Sc2AgZn6 in P6/mmm
functional: r²SCAN
states at the Fermi level per eV per atom of its element (Sc 3d): 1.29
states at the Fermi level per eV per atom of its element (Ag 4d): 0.038
states at the Fermi level per eV per atom of its element (Zn 3d): 0.013

Bi5Fe2O12 in C2/m
functional: r2SCAN+U
mean phonon frequency: 270 cm-1
Debye temperature of the mean phonon frequency: 518 K
widest phonon gap: 0 cm-1
zero point energy: 50.2 meV/atom
isochoric specific heat at 298 K: 0.298 J/(g K)

BaFe2O(BO3)2 in R32
functional: r2SCAN+U
remark: without LO-TO splitting
highest zone-center phonon frequency: 1234 cm⁻¹

La3Ag3Zn8 in Immm
functional: r²SCAN
interband ε2 (0.5 eV): 94
interband ε2 (0.75 eV): 81
interband ε2 (1 eV): 49
interband ε2 (1.25 eV): 32
interband ε2 (1.5 eV): 25
interband ε2 (2 eV): 18